Computed values

Q: What does LDA give for GeSiO4 (space group Cmmm) (+1.5% shear strain between [001] and [100])?
A: The energy difference ΔE with respect to the unstrained lattice is 1.315 meV per atom and the shear component of the stress tensor is 3.360 GPa.

Task: estimate the GFN1-xTB (tight binding) result for InAlPAs (space group R3m, No. 160) ((0001) in-plane biaxial strain of +1%).
Answer: energy difference ΔE with respect to the unstrained lattice 1.741 meV per atom and ⟨σ_∥⟩ (tension positive) 1.174 GPa

Task: estimate the MACE-MPA-0 (machine-learned potential) result for Co7Ni5 (space group Pmm2, No. 25) (under uniaxial strain of +3% in the [001] direction).
Answer: energy difference ΔE with respect to the unstrained lattice 6.302 meV per atom and applied uniaxial stress (σ > 0 for tension) 6.309 GPa

Task: estimate the PBEsol result for triclinic CaGe2O5 ((010) in-plane biaxial strain of +3%).
Answer: energy difference ΔE with respect to the unstrained lattice 16.33 meV per atom and ⟨σ_∥⟩ (tension positive) 7.441 GPa

Q: What does SevenNet-l3i5 (machine-learned potential) give for GaB5P6 (space group P3m1, No. 156) ((10-10) in-plane biaxial strain of -3%)?
A: The energy difference ΔE with respect to the unstrained lattice is 20.61 meV per atom and the ⟨σ_∥⟩ (tension positive) is -9.009 GPa.

Task: estimate the SevenNet-0 (machine-learned potential) result for MgCdSe2 (space group R3m) (-3.6% uniaxial strain along [0001]).
Answer: energy difference ΔE with respect to the unstrained lattice 5.947 meV per atom and applied uniaxial stress (σ > 0 for tension) -1.765 GPa

Q: What does r²SCAN give for Sc2InAl3N6 (space group P-3m1, No. 164) ((0001) in-plane biaxial strain of +0.8%)?
A: The energy difference ΔE with respect to the unstrained lattice is 2.111 meV per atom and the ⟨σ_∥⟩ (tension positive) is 4.448 GPa.

Task: estimate the rVV10 result for SnBi4S7 (space group P-3m1, No. 164) (uniaxial ε_[11-20] = +2.4%, ε_⊥ = 0).
Answer: energy difference ΔE with respect to the unstrained lattice 4.220 meV per atom and applied uniaxial stress (σ > 0 for tension) 2.068 GPa